Compound & Symmetry & Case & Theory & Result \\
\hline
LiPuSnCl6 & #163 & - & r²SCAN+U & magnetisation μ_0M 0.24 T \\
Ca2Pb4Te3Se3 & #59 & 2 + 2 superlattice & PBEsol & hole conductivity effective mass (directional harmonic mean) 0.173 mₑ \\